Computed values

| crystal | symmetry | system | functional | linear specific heat coefficient γ [mJ/(mol K²)] |
|---|---|---|---|---|
| tetragonal Ba2CoAuN | P4/mmm | (001) biaxial strain, ε = -1% | PBEsol+DMFT | 25.155 |
| PtPd8Sn2 | - | (001) surface slab, ≈12-Å-thick layer with the outermost Pd substituted by Au, indices in the ordered crystal's lattice basis | PBEsol+DMFT | 11.13 |
| tetragonal BaFeSi3 (100) | I4mm | film 6.4 angstroms in thickness | PBEsol+DMFT | 37.130 |
| tetragonal VCoPtPd (100) | I-4m2 | film 3.7 angstroms in thickness | PBEsol+DMFT | 27.880 |